Calculated properties

According to r2SCAN+DMFT at 600 K with a fixed double counting, quaternary Heusler MnFeCoGa (F-43m) has a DMFT magnetic-ion character of the band-edge states (lesser of the two edge values, 0 if there is no gap or a broad band defines it) of 0.00 % and a DMFT average long-lived local moment per Fe atom of 0.81 μB. At the r2SCAN shifted to the HSE06 gap level, Os2KRbO8 (I-4m2) shows a theoretical E_onset − E_g of 0.07 eV, a threshold energy for direct absorption of 10 per micrometer of 1.77 eV, an absorption coefficient at 589 nm from direct transitions of 0.00 per μm and a photovoltaic efficiency limit of a 0.5 μm film from direct optical transitions of 12.4 %. According to DFT (PBEsol), Sr6Si2N (Fm-3m) has a K_0 of 32 GPa. According to r2SCAN with spin–orbit coupling, free carriers (electrons) in AgLaBaS3 (Cmcm) has a S (900 K, doping 1e+18 cm⁻³) of -619 μV K⁻¹, a S (900 K, doping 1e+19 cm⁻³) of -422 μV K⁻¹, a S (900 K, doping 1e+20 cm⁻³) of -230 μV K⁻¹ and a S (900 K, doping 1e+21 cm⁻³) of -75 μV K⁻¹. At the DFT-LDA level, CuAuI2 (P-4m2) (remark: doubtful: it includes the strain energy of another functional's geometry) shows a ΔE_mix vs. F-43m CuI and F-43m AuI of 3.055 meV per atom. According to r2SCAN meta-GGA, orthorhombic SnAg3 (+1.5% uniaxial strain along [010], other dimensions held) has a minimum optical phonon frequency ω_min at the Γ point (imaginary modes negative) of 59.65 cm⁻¹. According to r2SCAN meta-GGA, GaSc4TeSe2 (P2/m) has a 3d orbital population per Sc atom (occupied states) of 1.9, a Sc 3d-band center vs. E_F (occupied states) of -2.63 eV, a 4s orbital population per Ga atom (occupied states) of 1.3, a Ga 4s-band center vs. E_F (occupied states) of -6.24 eV, a 4p orbital population per Ga atom (occupied states) of 2.7 and a Ga 4p-band center vs. E_F (occupied states) of -1.49 eV. Experiment gives IrLu (Pm-3m) a formation enthalpy of -171 kJ/mol (298 K, high temperature calorimetry). According to PET-OMat-S (machine-learned potential), IrLu (P63/mmc) has a formation enthalpy of -0.79 eV/atom. According to r2SCAN+rVV10, NpInCsCl6 (P312) has a volume magnetization μ_0M of 0.10 T. At the r2SCAN+rVV10 level, Hg2PBr (Pmma) shows an electron affinity of the monolayer of 5.73 eV, a monolayer thickness excluding van der Waals radii of 10.58 Å, a centre-to-centre layer separation in the crystal of 7.00 Å and a minimum interlayer atom–atom distance of 3.37 Å. At the r2SCAN meta-GGA level, GaFeTa (Imma) shows a Fermi-level DOS projected onto Ta 5d orbitals (per eV per Ta atom) of 0.61, a Fermi-level DOS projected onto Fe 3d orbitals (per eV per Fe atom) of 0.53, a Fermi-level DOS projected onto Ga 4s orbitals (per eV per Ga atom) of 0.012 and a Fermi-level DOS projected onto Ga 4p orbitals (per eV per Ga atom) of 0.089. At the r2SCAN meta-GGA level, Pt3ZrLa2Ge4 (P-4m2) shows an avg. Im ε_inter for λ from 800 to 2500 nm of 25. According to r2SCAN meta-GGA, Co2CaSiC (Cmcm) has a mean atomic volume of 12.9 Å³/atom. According to HSE06 hybrid DFT, TcBaO4 (I41/a) has a maximum absolute local magnetic moment on Tc (atomic-sphere integration) of 0.43 μB. Measurements on Mo2BC (Cmcm) find a Young's modulus of 460 GPa (orthorhombic). According to r2SCAN+D4, molybdenum boron carbide (Cmcm) has a G (polycrystalline average) of 201 GPa, an isotropic modulus of elasticity E of 504 GPa, a ν (polycrystalline) of 0.253, an elastic constant C11 of 570 GPa, an elastic constant C12 of 214 GPa and an elastic constant C13 of 226 GPa. According to r2SCAN+rVV10, WVSe2S2 (P-6m2) has an elastic stiffness constant C11 of 195 GPa, an elastic stiffness constant C12 of 55.4 GPa, an elastic stiffness constant C13 of 9.6 GPa, an elastic stiffness constant C33 of 47.5 GPa and an elastic stiffness constant C44 of 12.2 GPa. According to HSE06 hybrid DFT, MoNbCrO6 (C2/c) has a theoretical electronic band gap of 1.10 eV. At the r2SCAN meta-GGA level, Sn5Cu2La4 (C2/m) shows a V_zz at the Cu nucleus of 1.53 ×10²¹ V/m², an EFG asymmetry (Cu) of 0.22, an abs(C_Q) for Cu of 8.16 MHz and a Cu NQR frequency ν_NQR (highest line) of 4.11 MHz. According to r2SCAN+rVV10, a cubic RuAl(100)/cubic ZnSe2(100) stack has a closest atomic contact across the interface of 2.39 Å and an interfacial dipole shift of 0.230 eV. At the r2SCAN meta-GGA level, ZnCa2P2 (Cmc21) shows a powder d_eff of 7.13 pm/V, a d_max for E(2ω) ∥ E(ω) of 13.3 pm/V and a Miller's ratio of 0.018 pm/V. At the r2SCAN meta-GGA level, RuNiP4 (P2/m) shows a Drude plasma frequency of 2.94 eV, an RMS Fermi velocity of 3.92 ×10⁵ m/s, a figure of merit ρ_0λ of 26.5 ×10⁻¹⁶ Ω m², a lowest plasma frequency ω_p of 2.41 eV, a plasma frequency along the direction where it is highest of 3.41 eV and a ρλ along the most favorable axis of 22.2 ×10⁻¹⁶ Ω m². According to DD-RSH-CAM, a native Zr interstitial (Zr_{i}) in ZrCa2O4 (Pbam) (remark: further charges may be stable) has a (+2/+1) thermodynamic transition level above the valence band edge of 5.58 eV and a (+2/+1) thermodynamic transition level below the conduction band edge of 1.37 eV. At the r2SCAN with HSE06 band edges level, a native Cu interstitial (Cu_{i}) in CuNdS2 (P21/c) (in the growth that favours it most) (remark: further charges may be stable) shows a formation energy ΔE_f with the Fermi level at the center of the bandgap of 0.84 eV. At the optB86b-vdW level, sodalite-type WAl6Ca4O16 (I-43m) shows a formation enthalpy of -3.08 eV/atom. At the LAK level, the Ag2ClBr(010) surface (Fmm2) (11.8 Å film) shows a valence band maximum below the vacuum level of 6.41 eV. According to DFT-LDA, BiAg5F8 (C2/m) (on the lattice of Ag5InF8) has a theoretical electronic band gap of 1.17 eV. At the r2SCAN+rVV10 level, AgLaBaTe3 (P21/m) shows an average atomic basin volume of silver from Bader analysis of 22.1 Å^3, an average atomic basin volume of barium from Bader analysis of 28.9 Å^3, an average atomic basin volume of lanthanum from Bader analysis of 23.3 Å^3 and an average atomic basin volume of tellurium from Bader analysis of 45.9 Å^3. At the r2SCAN meta-GGA level, Ni3RhGa4 (R3) shows a 3d orbital population per Ni atom (occupied states) of 8.9, a Ni 3d-band center vs. E_F (occupied states) of -1.85 eV, a 4d orbital population per Rh atom (occupied states) of 8.4, a Rh 4d-band center vs. E_F (occupied states) of -2.79 eV, a 4s orbital population per Ga atom (occupied states) of 1.1 and a Ga 4s-band center vs. E_F (occupied states) of -7.03 eV. At the OFR2 level, Cu5Ta (P4/mmm) shows an electronic density of states near the Fermi level (within about 0.2 eV) of 0.492 states/eV per atom. According to r2SCAN+U, CrPtYO5 (Pmn21) has a site magnetic moment (max.) of 2.40 μB, a volume magnetization μ_0M of 0.00 T and a ferromagnetic stabilization energy relative to the lowest competing magnetic order of -4 meV per magnetic atom. At the r2SCAN meta-GGA level, SnCu2SiAs4 (I-4) shows an average atomic basin volume of copper from Bader analysis of 15.6 Å^3, an average atomic basin volume of tin from Bader analysis of 24.4 Å^3, an average atomic basin volume of silicon from Bader analysis of 14.7 Å^3 and an average atomic basin volume of arsenic from Bader analysis of 26.4 Å^3. At the r2SCAN+U level, Mo3SrBa4O12 (Immm) shows a mean atomic volume of 14.7 Å³/atom.